Ga2STe2 (Cc) was studied in WC, where its m_e* equals 0.23 m₀.
Within r²SCAN, La3AgGa2 (P4/mmm) is found to have a ΔH_f of -0.5 eV atom⁻¹.